Simulation summary

r2SCAN meta-GGA run on amorphous-SiO₂/mostly crystalline HfO₂ interface with an oxide layer of Tl and Y in a 50:50 ratio (remark: a learned potential made the glass) finished: ΔV_th = -0.823 V, thickness increase = 2.620 Å, formation energy E_f per cation (crystalline oxide reference) = -0.348 eV
r2SCAN meta-GGA run on amorphous SiO₂/HfO₂ stack with an oxide layer whose cations are 50% silver and 50% titanium (remark: a learned potential made the glass) finished: ΔV_th = -0.655 V, thickness increase = 2.18 Å, formation energy E_f per cation (crystalline oxide reference) = 0.022 eV